## In3Se4 (P-43m, #215), aluminum-for-indium substitution (Al_{In}), x_Al = 16.7%
r²SCAN results
D(E) averaged from about 0.4 eV below to about 0.4 eV above E_F: 0.295 states/eV per atom

## MoTe4Ti (P-6m2, #187), neutral lithium interstitial defect (Li_{i}), 24-site supercell
LDA results
D(E) averaged from about 0.4 eV below to about 0.4 eV above E_F: 0.412 states/eV per atom

## GaIn2N3Sc9 (P-3m1, #164), cell parameters taken from Ti9In2GaN3
WC results
D(E) averaged from about 0.4 eV below to about 0.4 eV above E_F: 0.371 states/eV per atom

## As2Ni7Ta (I4/mmm, #139), neutral tantalum-on-nickel antisite defect (Ta_{Ni}) (12-fold site), 50-site supercell
r²SCAN results
D(E) averaged from about 0.4 eV below to about 0.4 eV above E_F: 0.597 states/eV per atom

## HfZrTiSe6 (Cm)
rev-vdW-DF2 results
D(E) averaged from about 0.4 eV below to about 0.4 eV above E_F: 0.218 states/eV per atom

## Cu2Mg4Ni (R-3m, #166), gold-for-nickel substitution (Au_{Ni}), sublattice concentration 1/4
rev-vdW-DF2 results
D(E) averaged from about 0.4 eV below to about 0.4 eV above E_F: 0.358 states/eV per atom

## AsCu3Te4 (Pmn2_1, #31), +1.5% biaxial strain in (001), no Poisson relaxation
PBEsol+D3 results
D(E) averaged from about 0.4 eV below to about 0.4 eV above E_F: 0.522 states/eV per atom

## B12Lu (Fm-3m, #225)
r²SCAN+rVV10 results
D(E) averaged from about 0.4 eV below to about 0.4 eV above E_F: 0.071 states/eV per atom